{"compound": "IrZnZr2", "space_group": "Fm-3m", "method": "DFT-PBEsol", "formation energy [eV atom⁻¹]": -0.51}